{"formula": "TiVO4", "sg": "Pmc21", "xc": "BLYP", "remark": "other calculations of this phase find no net moment", "total magnetic moment per formula unit [μB]": 0.99}
{"formula": "Pb3Ni2O5", "sg": "Cmmm", "xc": "LDA", "total spin moment per formula unit [μB]": 0.01}
{"formula": "Cs2RuBr2Cl4", "sg": "I4/mmm", "xc": "r2SCAN+rVV10", "magnetic moment [μB/formula unit]": 0.00}
{"formula": "Ca10As2S7", "sg": "Cmc21", "xc": "r2SCAN", "total spin moment [μB per formula unit]": 0.00}
{"formula": "Ir4ZnAl3", "sg": "Pmmm", "xc": "r2SCAN", "total magnetic moment [μB per formula unit]": 0.00}
{"formula": "Mn4CuAl5", "sg": "P4/mmm", "xc": "LDA", "remark": "other calculations of this phase find no net moment", "total magnetic moment [μB per formula unit]": 8.45}
{"formula": "Pb3CoIrO6", "sg": "R-3c", "xc": "PBE+U", "magnetic moment [μB/formula unit]": 0.00}
{"formula": "ZrRhSi", "sg": "Pnma", "xc": "r2SCAN", "net magnetic moment per formula unit [μB]": 0.00}